NaAc(CO3)2 (space group Pmc21) / DFT-r2SCAN / VB1–VB2 splitting: 0.00 eV
Ba2AlTeO6 (space group R-3m) / DFT-r2SCAN / VB1–VB2 splitting: 1.65 eV
potassium gold fluoride KAu2F7 (space group C2/c) / DFT-r2SCAN / VB1–VB2 splitting: 0.00 eV
PbBi2Po2S2 (space group R-3m) / r2SCAN+rVV10 / VB1–VB2 splitting: 0.42 eV
cesium potassium magnesium hydride CsKMgH4 (space group Cmcm) / DFT-r2SCAN / VB1–VB2 splitting: 0.00 eV
CsBiGeS4 (space group P21/c) / r2SCAN+rVV10 / VB1–VB2 splitting: 0.00 eV
Sr2(SO3)(SO4) (space group Cm) / DFT-r2SCAN / VB1–VB2 splitting: 0.88 eV
calcium tin sulfide Ca2SnS4 (space group Pbam) / DFT-r2SCAN / VB1–VB2 splitting: 0.00 eV
BaSe2 (space group I4/mmm) / r2SCAN+rVV10 / VB1–VB2 splitting: 0.00 eV
Tl(BF4)F (space group P-1) / DFT-r2SCAN / VB1–VB2 splitting: 1.47 eV
CuAlTeSe (space group Cc) / DFT-r2SCAN / VB1–VB2 splitting: 0.09 eV
potassium tantalum oxide K5TaO5 (space group C2/c) / DFT-r2SCAN / VB1–VB2 splitting: 0.00 eV
C12H14Cl2N2OSZn (space group P-1) / r2SCAN+rVV10 / VB1–VB2 splitting: 0.01 eV
SiP2O7 (space group P21/c) / DFT-r2SCAN / VB1–VB2 splitting: 0.30 eV
Ca6P3N (space group R-3) / r2SCAN+rVV10 / VB1–VB2 splitting: 0.04 eV
silver sulfide Ag2S (space group Cmcm) / DFT-r2SCAN / VB1–VB2 splitting: 0.25 eV
Li3BrCl2 (space group Fdd2) / DFT-r2SCAN / VB1–VB2 splitting: 0.00 eV
cesium bismuth chloride CsBi2Cl7 (space group Cmmm) / r2SCAN+rVV10 / VB1–VB2 splitting: 0.34 eV
Fr2AsBr5 (space group I4mm) / r2SCAN+rVV10 / VB1–VB2 splitting: 0.63 eV
Cs2AuPS4 (space group Pbcm) / r2SCAN+rVV10 / VB1–VB2 splitting: 0.00 eV
cesium iridium oxide CsIrO4 (space group C2/c) / DFT-r2SCAN / VB1–VB2 splitting: 0.00 eV
indium gallium arsenide In2GaAs3 (space group I-4m2) / r2SCAN+rVV10 / VB1–VB2 splitting: 0.00 eV
C10H10N2 (space group P21) / r2SCAN+rVV10 / VB1–VB2 splitting: 0.00 eV
lutetium tantalum oxide Lu3TaO7 (space group C2221) / DFT-r2SCAN / VB1–VB2 splitting: 0.05 eV